Calculated properties

Crystal  Symmetry  Case  Method  Result
NbWTi2Si4  Pmm2  -  PBEsol+DMFT  Sommerfeld constant 11.696 mJ/(mol K²)
Nd2Zn6Ge3  P-62m, #189  -  r2SCAN, quasi-harmonic to first order, at constant pressure, with the electrons' part, if any  constant-pressure heat capacity C_p at room temperature computed with the r2SCAN functional 272 J/(mol K)
kappa-phase Hf9Mo4Fe  -  -  r2SCAN  energy above the hull (EAH) 13 meV atom⁻¹; cohesive energy 6.12 eV/atom; density of states at the Fermi level 0.98 per eV per atom; band value of the electronic specific heat coefficient 32.5 mJ/(mol K²); ρ 12.45 g cm⁻³; ΔE_f with SOC -0.092 eV/atom
ScHf7  Immm, #71  -  r2SCAN  energy above the hull (EAH) 25 meV atom⁻¹; cohesive energy 6.05 eV/atom; density of states at the Fermi level 0.44 per eV per atom; band value of the electronic specific heat coefficient 8.24 mJ/(mol K²); ρ 11.84 g cm⁻³; ΔE_f with SOC 0.021 eV/atom
BaRh2Cd  R-3m, #166  -  PBEsol+DMFT  Sommerfeld constant 5.492 mJ/(mol K²)
V2ZnN  P6_3/mmc, #194  with the lattice vectors of Ti2ZnN  PBEsol+DMFT  Sommerfeld constant 8.684 mJ/(mol K²)
CoCrRuO6  P4_2nm, #102  -  r2SCAN+U  energy above the hull (EAH) 53 meV atom⁻¹; density of states at the Fermi level 0.16 per eV per atom; band value of the electronic specific heat coefficient 3.33 mJ/(mol K²); ρ 5.96 g cm⁻³
LiN3 (lithium azide)  C2/m, #12  -  r2SCAN  isochoric heat capacity C_V at T = 50 K 10.0 J/(mol K); isochoric heat capacity C_V at T = 100 K 32.8 J/(mol K); isochoric heat capacity C_V at T = 200 K 57.2 J/(mol K); isochoric heat capacity C_V at T = 298 K 68.0 J/(mol K); isochoric heat capacity C_V at T = 600 K 83.2 J/(mol K); isochoric heat capacity C_V at T = 1000 K 91.2 J/(mol K)